Simulation summary

Ga1 O24 P6 Sb3 in #146 by DFT-r2SCAN => ε_inf 2.79, ionic dielectric constant 3.67, refractive index n 1.67, optical anisotropy Δn 0.006, normal-incidence reflectivity from ε∞ 0.063, electronic polarisability 39.2 Å³ per formula unit
Al1 Ba1 H5 in #33, free holes by HSE06 + spin-orbit coupling => Seebeck coefficient at 600 K and a carrier concentration of 1e+18 cm⁻³ 604 uV/K, Seebeck coefficient at 600 K and a carrier concentration of 1e+19 cm⁻³ 407 uV/K, Seebeck coefficient at 600 K and a carrier concentration of 1e+20 cm⁻³ 216 uV/K, Seebeck coefficient at 600 K and a carrier concentration of 1e+21 cm⁻³ 68 uV/K
Tl3YCl6 in C2 by r²SCAN+rVV10 => V/N 35 Å^3/atom
Al3 B1 N4 in #8 by DFT-r2SCAN => refractive index for light polarized at θ = 55° from z and φ = 180° from x 2.095, refractive index nb (E ∥ b) 2.116, refractive index for light polarized at θ = 35° from z and φ = 0° from x 2.128